First-principles data

- tetragonal AgInTe4Zn2 (#121), V_Zn center, at the chemical potential limit most favorable to the defect: r²SCAN+rVV10 with HSE06 band edges formation energy ΔE_f with the Fermi level at the center of the bandgap 0.48 eV
- hexagonal BN (#194), V_N center, at the chemical potential limit most favorable to the defect: r²SCAN+rVV10 with HSE06 band edges (remark: The perfect crystal gains by a distortion that a defect or a carrier set off in another calculation, so it is probably unstable at 0 K, and these numbers are for the undistorted form; From another starting structure this defect rearranged the whole cell, so a lower form exists, its energies are upper limits, and its levels may be wrong) formation energy ΔE_f with the Fermi level at the center of the bandgap 4.92 eV
- cubic CdMg3Te4 (#215), Cd_Te center, at the chemical potential limit most favorable to the defect: r²SCAN+rVV10 with HSE06 band edges formation energy ΔE_f with the Fermi level at the center of the bandgap 2.88 eV
- orthorhombic Cd4Se3Te (#25), V_Te center, at the chemical potential limit most favorable to the defect: r²SCAN+rVV10 with HSE06 band edges (remark: further charges may be stable) formation energy ΔE_f with the Fermi level at the center of the bandgap 1.41 eV
- orthorhombic C4N4PtRb2 (#74), O_N center, 8i site at (0.22, 0.25, 0.97), in equilibrium with the host's decomposition products: r²SCAN with HSE06 band edges formation energy ΔE_f with the Fermi level at the center of the bandgap 1.52 eV
- trigonal CaSb2Zn2 (#164), H_i center, at the chemical potential limit most favorable to the defect: r²SCAN+rVV10 with HSE06 band edges (remark: further charges may be stable) formation energy ΔE_f with the Fermi level at the center of the bandgap 1.45 eV
- orthorhombic AgBa2Si3 (#70), P_Si center, 16f position, fractional coordinates 0.12, 0.47, 0.12, synthesis conditions most favouring the defect: r²SCAN with HSE06 band edges formation energy ΔE_f with the Fermi level at the center of the bandgap 0.37 eV
- trigonal CsO12Se2Ta3 (#164), N_O center, 6i, frac. coords. 0.49 0.51 0.82, growth conditions minimizing the defect's E_form: r²SCAN with HSE06 band edges (remark: further charges may be stable) formation energy ΔE_f with the Fermi level at the center of the bandgap 3.81 eV
- tetragonal SeTeZn2 (#122), N_Se center, at the chemical potential limit most favorable to the defect: r²SCAN+rVV10 with HSE06 band edges formation energy ΔE_f with the Fermi level at the center of the bandgap 1.36 eV
- orthorhombic H6Mg2Na2Ni (#62), V_Mg center, host decomposition products as atomic reservoirs: r²SCAN with HSE06 band edges (remark: further charges may be stable) formation energy ΔE_f with the Fermi level at the center of the bandgap 1.68 eV
- Ca2ZnN2 (I4/mmm), interstitial N, in the growth that favours it most: r²SCAN with HSE06 band edges formation energy ΔE_f with the Fermi level at the center of the bandgap 2.86 eV
- orthorhombic F5HfRb (#64), H_i center, at the chemical potential limit most favorable to the defect: r²SCAN with HSE06 band edges formation energy ΔE_f with the Fermi level at the center of the bandgap 1.11 eV
- orthorhombic Hg3Rb2S4 (#72), F_S center, at the chemical potential limit most favorable to the defect: r²SCAN+rVV10 with HSE06 band edges formation energy ΔE_f with the Fermi level at the center of the bandgap 1.23 eV
- monoclinic Ga2O4Sr (#14), Ga_Sr center, 4e (0.46, 0.74, 0.15), under optimal growth conditions for forming this defect: r²SCAN with HSE06 band edges formation energy ΔE_f with the Fermi level at the center of the bandgap 1.21 eV
- orthorhombic Ca3SrTe4 (#65), Li_Sr center, at the chemical potential limit most favorable to the defect: r²SCAN+rVV10 with HSE06 band edges (remark: further charges may be stable) formation energy ΔE_f with the Fermi level at the center of the bandgap 0.05 eV
- YScO3 (Pnma), Tm on Y's site, in the growth that favours it most: r²SCAN with HSE06 band edges (remark: further charges may be stable) formation energy ΔE_f with the Fermi level at the center of the bandgap 0.20 eV
- ullmannite-type IrSbSe (P213), F on Se's site, in the growth that favours it most: r²SCAN with HSE06 band edges (remark: further charges may be stable) formation energy ΔE_f with the Fermi level at the center of the bandgap 1.90 eV
- monoclinic AsFHg2O4 (#15), N_O center, Wyckoff position 8f (0.2, 0.34, 0.68), chemical potentials set by the host's decomposition products: r²SCAN with HSE06 band edges formation energy ΔE_f with the Fermi level at the center of the bandgap 4.51 eV
- trigonal Mg2Sb2Sr (#164), V_Sb center, at the chemical potential limit most favorable to the defect: r²SCAN+rVV10 with HSE06 band edges (remark: further charges may be stable) formation energy ΔE_f with the Fermi level at the center of the bandgap 1.60 eV
- wollastonite-2M (CaO3Si), Cl_O center, 4e (0.24, 0.63, 0.01), under optimal growth conditions for forming this defect: r²SCAN with HSE06 band edges formation energy ΔE_f with the Fermi level at the center of the bandgap 1.57 eV
- cubic Ca3O4Sr (#221), Li_Sr center, at the chemical potential limit most favorable to the defect: r²SCAN with HSE06 band edges (remark: further charges may be stable) formation energy ΔE_f with the Fermi level at the center of the bandgap -0.25 eV
- tetragonal HgMgP4Sn2 (#82), Eu_Hg center, at the chemical potential limit most favorable to the defect: r²SCAN+rVV10 with HSE06 band edges formation energy ΔE_f with the Fermi level at the center of the bandgap 1.24 eV
- Li2In2SiSe6 (Cc), Sm on In's site, site 4a at 0.34 0.07 0.01, in the growth that favours it most: r²SCAN+rVV10 with HSE06 band edges formation energy ΔE_f with the Fermi level at the center of the bandgap 0.66 eV
- HoAsO4 (I41/amd), As vacancy, in the growth that favours it most: r²SCAN with HSE06 band edges formation energy ΔE_f with the Fermi level at the center of the bandgap 6.37 eV